Calculated properties

Ca-Ni-Al compound Ca₂Ni₂Al₃ (C2/m, monoclinic) by DFT (r2SCAN) → imaginary part of the dielectric constant due to interband transitions at 3 eV 10, imaginary part of the dielectric constant due to interband transitions at 5 eV 5.6
amorphous 72.6In₂O₃–16Ga₂O₃–11.3SnO₂ (mol%) by r2SCAN+rVV10 (remark: a learned potential made the glass) → specific heat capacity in the harmonic approximation at 100 K 0.168 J/g·K, specific heat capacity in the harmonic approximation at 150 K 0.245 J/g·K, specific heat capacity in the harmonic approximation at 200 K 0.303 J/g·K, specific heat capacity in the harmonic approximation at 250 K 0.346 J/g·K, specific heat capacity in the harmonic approximation at room temperature 0.376 J/g·K, specific heat capacity in the harmonic approximation at 400 K 0.414 J/g·K
AlCdNO (Pmc2₁, orthorhombic) by r2SCAN+D3(BJ)-ATM → softest optical mode frequency at q = 0 (negative if unstable) 70.53 cm-1, average high-frequency dielectric constant 4.723, long-wavelength index of refraction (isotropic average) 2.173
zirconium titanium tungsten sulfide ZrTiWS₇ (P1, triclinic) by r2SCAN+rVV10 → average volume per atom 20 Å3/atom
GeSi2O6 (C2/c) by DFT (r2SCAN) → elastic shear modulus 25.4 GPa, Young modulus 56.9 GPa, Poisson ratio 0.12, density ρ 2.97 g cm⁻³, bulk modulus (K) 22.0 GPa, AU 2.4
magnesium lead oxide Mg₆PbO₈ (Fm-3m, cubic) by DFT (r2SCAN) → softest optical mode frequency at q = 0 (negative if unstable) 148.7 cm-1, average high-frequency dielectric constant 3.335, long-wavelength index of refraction (isotropic average) 1.826, birefringence n∥ − n⊥ relative to the optic axis 0.000
Zr2Co3 (Immm) by DFT (r2SCAN) → plasma frequency 2.61 eV, vF,rms 2.08 ×10⁵ m/s, ρλ 16.9 ×10⁻¹⁶ Ω m², ωp,min 2.05 eV, largest principal plasma frequency 3.26 eV, ρ0λ along the best axis 12.7 ×10⁻¹⁶ Ω m²
Mo-Fe-Co compound MoFe₁₄Co (Cmmm, orthorhombic) by DFT (r2SCAN) → average volume per atom 12 Å3/atom
PtAs2 (Pnnm) by DFT (r2SCAN) → ⟨q_Bader⟩(Pt) -0.34 e, ⟨q_Bader⟩(As) 0.17 e
tetragonal Cu₃YBa₂O₆ (P4/mmm, tetragonal) by DFT (r2SCAN) → bulk modulus K 105 GPa [measured: bulk modulus = 125 GPa (tetragonal, high-pressure X-ray diffraction)]
Al₃Mn/HfO₂ by r2SCAN with HSE06 band edges (remark: a learned potential made the glass; doubtful) → hole injection barrier 4.478 eV
PdSn6Bi2 (P-62m) by r2SCAN+rVV10 → Bi NQCC (absolute value) 279 MHz, highest NQR transition frequency for Bi 46.5 MHz
AlAs/GaAs heterojunction, (001) orientation, at the in-plane lattice constant of In₀.₁₇₅Ga₀.₈₂₅As by HSE06 + spin-orbit coupling → band offset CBM(GaAs) − CBM(AlAs) -0.184 eV, band offset VBM(AlAs) − VBM(GaAs) -0.601 eV, theoretical band gap of AlAs 1.90 eV, theoretical band gap of GaAs 1.11 eV [measured: the interface of GaAs with AlAs: conduction band offset = 0.29 eV (AlAs's edge is the higher, 300 K), valence band offset = 0.5 eV (in size, film, approximate value, MBE grown)]
SrPaCl6 (R-3) by r2SCAN+rVV10 → me* (DOS) 8.4 mₑ, Nc at room temperature 6.1e+20 per cm³, separation between the lowest conduction band and the next one of the same spin 0.00 eV, energy separation to the opposite-spin conduction band minimum 0.40 eV, hole DOS effective mass 26 mₑ, effective density of states for holes at room temperature 3.4e+21 per cm³
magnesium iron oxide Mg₂Fe₇O₁₂ (C2/c, monoclinic) by r2SCAN+U → effective density of states for holes at room temperature 2e+20 per cm³, E(VB) − E(VB−1) in the spin channel of the valence-band maximum 0.02 eV, energy distance to the opposite-spin VBM 0.84 eV
ZrMnNi (Amm2), (211) surface by DFT (r2SCAN) → surface energy σ 2.1 J m-2